crystal & space group & method & mean plasma frequency [eV] \\
\hline
Cu3Mg2Si & P6_3/mmc, #194 & r²SCAN, from the Fermi surface & 5.32 \\